Calculated properties

A substitutional Y impurity at the Hf site paired with a substitutional Y impurity at the Hf site in ferroelectric orthorhombic HfO2 was studied in HSE06 (remark: the host may rearrange around Y_Hf–Y_Hf(+2); the host may rearrange around Y_Hf(+1)), where its binding energy (positive if they attract) (Y_Hf(+1) + Y_Hf(+1) → Y_Hf–Y_Hf(+2)) equals 0.34 eV.